Calculated properties

Crystal; Symmetry; Functional; Result
Sr2Pd6GeSb; C2/m; r²SCAN; "volume of the unit cell 436.0 Å³; number of atoms in the cell 20"
NbBi6O12; R-3; SevenNet-l3i5 (machine-learned potential); volume of the unit cell (hexagonal axes, Z = 3) 888.5 Å³
rhombohedral Nb6Mn7; R-3m; PET-OMat-S (machine-learned potential); "volume of the unit cell (hexagonal axes) 556.3 Å³; number of atoms in the cell 39"
MnCoRhGe; F-43m; r²SCAN; "volume of the unit cell 204.8 Å³; number of formula units Z 4"
orthorhombic Mg7S6Se; Imm2; PBEsol; "volume of the unit cell 644.3 Å³; number of atoms in the cell 28"
Ni11Ge2Se4; P-4m2; r2SCAN+rVV10; "volume of the unit cell (Z = 1) 235.1 Å³; volume per atom 13.83 Å³"
monoclinic InAl3TeSe3; Cm; rVV10; "volume of the unit cell 456.6 Å³; number of formula units Z 2; volume per atom 28.54 Å³"
BaMnO3; P63mc; MACE-MPA-0 (machine-learned potential); volume of the unit cell (Z = 2) 146.3 Å³